{"formula": "magnesium scandium carbide MgSc₃C", "sg": "Pm3̄m, No. 221", "xc": "PBEsol", "volume per atom [Å³/atom]": 19.1}
{"formula": "CsCaAsS4", "sg": "P21/m", "xc": "r2SCAN+rVV10", "volume per atom [Å³/atom]": 27.9}